At the LDA level, BaPt3Ag2 (space group P6/mmm) shows a frequency of the lowest Γ-point optical mode (negative values denote imaginary frequencies) of 35.06 cm-1.

At the r2SCAN+U+rVV10 level, CsCrBr3 (space group C2/c) shows a maximum sphere-projected spin moment of 3.55 μB, a splitting between spin-up and spin-down bands averaged over the top 1 eV of filled states of 0.062 eV, an average spin splitting in the lowest 1 eV of unoccupied states of 0.096 eV and an E(best non-AM order) − E(best AM order) of -0.2 meV per magnetic atom.

At the PBEsol level, TaMo (space group Imma) shows a frequency of the lowest Γ-point optical mode (negative values denote imaginary frequencies) of 146.9 cm-1, an e-ph coupling constant of 0.268 and a conduction-electron mean free path at 300 K of 15.21 nm.

At the r²SCAN level, Ca2IrCuAl (space group Imm2) shows an elastic shear modulus of 34.7 GPa, an elastic modulus of 89.8 GPa, a transverse contraction ratio of 0.29, a density of 5.83 g/cc, a bulk modulus −V(∂P/∂V) of 71.3 GPa and a universal anisotropy index (5G_V/GR + KV/KR − 6) of 0.25.